DFT results

| Crystal | Symmetry | Method | Vickers hardness (empirical estimate) [GPa] | Longitudinal speed of sound in a polycrystal [km/s] | Transverse speed of sound in a polycrystal [km/s] | Elastic Debye temperature [K] | measured |
|---|---|---|---|---|---|---|---|
| zinc-blende GaP | F-43m | MACE-MPA-0 (machine-learned potential) | 6.224 | 5.810 | 3.209 | 386.5 | Knoop hardness = 945 kgf/mm² (300 K), longitudinal speed of sound = 6.32 km/s (298 K), transverse speed of sound = 3.75 km/s, Debye temperature = 445 K (cubic, 300 K) |